Simulation summary

* Sr3Si2As4 (C2/c): r2SCAN+rVV10 mean on-site interatomic force constant (IFC) for Sr 71 N/m, mean on-site interatomic force constant (IFC) for Si 194 N/m, mean on-site interatomic force constant (IFC) for As 119 N/m
* Y2O2(SeO4) (I41/acd): r²SCAN mean on-site interatomic force constant (IFC) for Y 222 N/m, mean on-site interatomic force constant (IFC) for Se 885 N/m, mean on-site interatomic force constant (IFC) for O 236 N/m
* Co(CH4N2S)2(SCN)2 (P-1): r2SCAN+rVV10 mean on-site interatomic force constant (IFC) for Co 114 N/m, mean on-site interatomic force constant (IFC) for C 772 N/m, mean on-site interatomic force constant (IFC) for N 789 N/m, mean on-site interatomic force constant (IFC) for H 262 N/m, mean on-site interatomic force constant (IFC) for S 218 N/m
* ZnPdTeO6 (P-31c): r²SCAN mean on-site interatomic force constant (IFC) for Zn 84 N/m, mean on-site interatomic force constant (IFC) for Pd 665 N/m, mean on-site interatomic force constant (IFC) for Te 676 N/m, mean on-site interatomic force constant (IFC) for O 244 N/m
* Na2Fe(SO4)F3 (P21/m): r2SCAN+U mean on-site interatomic force constant (IFC) for Na 45 N/m, mean on-site interatomic force constant (IFC) for Fe 329 N/m, mean on-site interatomic force constant (IFC) for S 1225 N/m, mean on-site interatomic force constant (IFC) for O 361 N/m, mean on-site interatomic force constant (IFC) for F 119 N/m
* Rb2PdH4 (P4_2/mnm): r²SCAN mean on-site interatomic force constant (IFC) for Rb 27 N/m, mean on-site interatomic force constant (IFC) for Pd 294 N/m, mean on-site interatomic force constant (IFC) for H 75 N/m
* Th3P4-type Th3Sb4: r2SCAN+rVV10 mean on-site interatomic force constant (IFC) for Th 121 N/m, mean on-site interatomic force constant (IFC) for Sb 106 N/m
* Ba2Mo3O10 (C2/m): r2SCAN+U mean on-site interatomic force constant (IFC) for Ba 79 N/m, mean on-site interatomic force constant (IFC) for Mo 548 N/m, mean on-site interatomic force constant (IFC) for O 215 N/m
* HfGeO4 (I41/a): r²SCAN mean on-site interatomic force constant (IFC) for Hf 358 N/m, mean on-site interatomic force constant (IFC) for Ge 522 N/m, mean on-site interatomic force constant (IFC) for O 277 N/m
* MnP-type NiSi (Pnma): r²SCAN mean on-site interatomic force constant (IFC) for Ni 178 N/m, mean on-site interatomic force constant (IFC) for Si 173 N/m
* Zn2InTaN4 (Pmn21): r²SCAN mean on-site interatomic force constant (IFC) for Zn 136 N/m, mean on-site interatomic force constant (IFC) for In 230 N/m, mean on-site interatomic force constant (IFC) for Ta 605 N/m, mean on-site interatomic force constant (IFC) for N 258 N/m